First-principles data

Task: estimate the evGW0 from r²SCAN result for Be2GeSiN4 [I-4].
Answer: evGW0 direct band gap 5.66 eV